Calculated properties

Na4AgCl5 (Immm)
functional: r2SCAN+rVV10
volume of the unit cell: 428.0 Å³
number of formula units Z: 2

BiInTe3 (R3m)
functional: PET-OMAD-S (machine-learned potential)
unit cell volume (hexagonal axes, 15 atoms): 462.5 Å³

Pb2ZrSnO6 (Pmm2)
functional: PBE
cell volume V: 146.0 Å³
number of atoms in the cell: 10

hexagonal GeNiPdSr (P6̄m2, hexagonal)
functional: PBEsol
unit-cell volume (8 atoms): 160.6 Å³
volume per atom: 20.08 Å³

trigonal MgPbSnTe₃ (P3m1, trigonal)
functional: LDA
unit cell volume (Z = 1): 174.9 Å³

tetragonal CoLaSi₃ (I4mm, tetragonal)
functional: r2SCAN+rVV10
volume of the unit cell: 166.2 Å³
number of atoms in the cell: 10
volume per atom: 16.62 Å³

orthorhombic FeTa₅ (Cmmm, orthorhombic)
functional: SCAN+rVV10
unit-cell volume (Z = 2): 194.5 Å³

triclinic Ba₃O₄P₂Se₄ (P1̄, triclinic)
functional: r2SCAN+rVV10
unit-cell volume (Z = 2): 585.8 Å³

tetragonal MoTi₄ (I4/m, tetragonal)
functional: HSE06
cell volume V: 168.7 Å³
number of formula units Z: 2
volume per atom: 16.87 Å³

trigonal Au₄Cd₃Sc₂ (P3̄m1, trigonal)
functional: r2SCAN
conventional cell volume: 172.7 Å³
number of atoms in the cell: 9

tetragonal Na (I4/mmm, tetragonal)
functional: r2SCAN
unit-cell volume: 75.31 Å³
number of atoms in the cell: 2

Sc5InN6 (P2/m)
functional: PBEsol
unit cell volume: 136.5 Å³
number of atoms in the cell: 12

monoclinic AlCuO₂ (C2/m, monoclinic)
functional: HSE06
unit cell volume (Z = 2): 79.87 Å³

tetragonal RhSn₂ (I4/mcm, tetragonal)
functional: LAK
unit cell volume: 248.0 Å³
number of formula units Z: 4
volume per atom: 20.66 Å³

Rh2CdPb3 (Fmmm)
functional: HSE06
volume of the unit cell (24 atoms): 555.8 Å³

LiAu3 (I4/mmm)
functional: PBE
unit cell volume: 134.7 Å³
number of atoms in the cell: 8
volume per atom: 16.84 Å³

rhombohedral Al₂NP (R3m, rhombohedral)
functional: PET-MAD-S 1.6 (machine-learned potential)
cell volume V (hexagonal axes): 178.6 Å³
number of atoms in the cell: 12

KMn2Cl7 (Cmmm)
functional: HSE06
remark: not the ground state
volume of the conventional unit cell: 582.8 Å³
number of atoms in the cell: 20

rhombohedral Ce₂NdNi₉ (R3̄m, rhombohedral)
functional: r2SCAN
conventional cell volume (hexagonal axes): 514.8 Å³
number of formula units Z: 3
volume per atom: 14.30 Å³

α-ZrSi (Pnma)
functional: rVV10
unit cell volume: 143.6 Å³
number of atoms in the cell: 8
volume per atom: 17.95 Å³

cubic Ca₄Cr₆O₁₃ (I4̄3m, cubic)
functional: PBE+U
conventional cell volume (46 atoms): 774.2 Å³
volume per atom: 16.83 Å³

tetragonal Cu₂LiNi (P4/mmm, tetragonal)
functional: LDA
volume of the conventional unit cell (Z = 1): 42.09 Å³

orthorhombic KMgPO₄·6H₂O (Pmn2₁, orthorhombic)
functional: r2SCAN+rVV10
unit cell volume (Z = 2): 457.5 Å³
volume per atom: 9.150 Å³

monoclinic IrLa₃Si₃ (C2/m, monoclinic)
functional: r2SCAN
unit cell volume: 667.2 Å³
number of formula units Z: 4

rorisite (CaClF) (P4/nmm, tetragonal)
functional: PBEsol
conventional cell volume: 100.2 Å³
number of atoms in the cell: 6

orthorhombic Ir₃MgRu₂ (Pmn2₁, orthorhombic)
functional: r2SCAN
unit cell volume (12 atoms): 169.7 Å³

Ge3Sb4 (P21/m)
functional: r2SCAN+rVV10
cell volume (Z = 8): 1567 Å³

cubic BiRhY (F4̄3m, cubic)
functional: r2SCAN
unit-cell volume (Z = 4): 291.5 Å³

tetragonal BeNNa (P4/nmm, tetragonal)
functional: r2SCAN+rVV10
volume of the conventional unit cell (6 atoms): 55.08 Å³

monoclinic Ir₆Ni₂Ta (C2/m, monoclinic)
functional: r2SCAN
cell volume (Z = 2): 249.8 Å³
volume per atom: 13.88 Å³

tetragonal C₃Ta₂Zr (P4/nmm, tetragonal)
functional: WC
cell volume: 138.7 Å³
number of atoms in the cell: 12

Heusler GaNbNi₂
functional: r2SCAN+rVV10
unit-cell volume: 207.0 Å³
number of atoms in the cell: 16